Computed values

crystal; space group; experiment; theory; Weiss constant from a fit to ordered spin states [K]
manganese chromium fluoride (MnCrF5); C2/c; MnCrF5 (phase not stated): Curie-Weiss temperature = -16 K (magnetic susceptibility); r2SCAN+U fit to orders; 17